First-principles data

At the r2SCAN level, NaSrTiRuO6 [No. 216] shows a net moment of 0.00 μB per atom.
At the PBEsol level, YbMg5Pd [Cmcm] shows a net moment of 0.00 μB per atom.
At the r2SCAN+rVV10 level, ordered CuTe0.25S0.75 [No. 121] shows a net moment of 0.00 μB per atom.
At the r2SCAN level, Fe5Co4 [No. 139] shows a net moment of 2.39 μB per atom.
At the r2SCAN+U level, Mg2CrWO6 [No. 14] shows a net moment of 0.40 μB per atom.
According to r2SCAN+rVV10, NpO2F2 [R-3m] has a net moment of 0.00 μB per atom.
At the r2SCAN+U level, NaMn2CrCl8 [No. 10] shows a net moment of 1.08 μB per atom.
At the r2SCAN level, Rb3Pu(AsO4)2 [No. 12] shows a net moment of 0.00 μB per atom.